{"formula": "lithium calcium hafnium fluoride Li2CaHfF8", "sg": "I-4", "xc": "DD-r2SCANH with spin-orbit coupling", "DD-r2SCANH minimum direct gap minus fundamental gap [eV]": 0.05}
{"formula": "AlBP2", "sg": "P-4m2", "xc": "PBEsol", "arithmetic mean of the Voigt and Reuss shear moduli [GPa]": 74.87, "Young's modulus (Voigt–Reuss–Hill average) [GPa]": 184.7, "elastic modulus C11 [GPa]": 224.4, "elastic modulus C12 [GPa]": 32.03, "elastic modulus C13 [GPa]": 74.20}
{"formula": "RbCa2Ta3O10", "sg": "P4/mmm", "xc": "a calculation of effective masses (r2SCAN on HSE06's structure, without spin-orbit coupling)", "mean hole effective mass m_h* [mₑ]": 3.43, "conduction-band density of states effective mass [mₑ]": 0.88, "smallest principal value of the conduction-band effective mass tensor [mₑ]": 0.30, "interband spacing to the next-higher band at the electron band edge [eV]": 0.21, "m*_DOS,h [mₑ]": 9.65, "m_h* along the lightest direction [mₑ]": 2.30}
{"formula": "K6Ir2O7", "sg": "C2/m", "xc": "r²SCAN", "max. atomic moment [μB]": 1.03, "μ_0M_s [T]": 0.00, "E(lowest non-FM order) − E(FM) [meV per magnetic atom]": -106.6}